When C₇H₁₃CoN₁₂ [P1̄, #2] is calculated with r2SCAN+rVV10, the theoretical direct gap Eg^dir is 2.25 eV. We ran hybrid DFT (HSE06) on C₆H₁₂Cl₂MnN₄O₂ [P2₁/c, #14] and found that its theoretical direct gap Eg^dir is 5.02 eV. When the barium hafnium oxide Ba₂Hf₇O₁₆ [R3̄, #148] is calculated with hybrid DFT (HSE06), the theoretical direct gap Eg^dir is 5.94 eV, the volumetric mass density is 9.15 g/cm3 and the energy relative to the most stable decomposition products is 38 meV per atom. We ran hybrid DFT (HSE06) on BaZn2(AsO4)2 [P21/c] and found that its theoretical direct gap Eg^dir is 4.95 eV. When the potassium magnesium phosphide KMgP [P4/nmm, #129] is calculated with hybrid DFT (HSE06), the theoretical direct gap Eg^dir is 2.63 eV. We ran DFT (r2SCAN) on the thallium copper tin fluoride TlCu₂SnF₈ [P1̄, #2] and found that its theoretical direct gap Eg^dir is 0.11 eV and its theoretical band gap including spin-orbit coupling is 0.06 eV. When the silver rhenium fluoride AgReF₆ [P4₂/mcm, #132] is calculated with hybrid DFT (HSE06), the theoretical direct gap Eg^dir is 1.95 eV. When TlPuGe₂Br₈ [P1̄, #2] is calculated with hybrid DFT (HSE06), the theoretical direct gap Eg^dir is 2.78 eV.